DFT results

Calculations on the zinc platinum oxide ZnPt3O4 (space group #10) with r2SCAN meta-GGA yield a unit-cell volume (Z = 1) of 96.08 Å³.